paramontroseite VO<sub>2</sub>, +2.4% biaxial strain in the (010) plane | PBEsol+DMFT | electronic heat capacity coefficient: 29.118 mJ/(mol K²)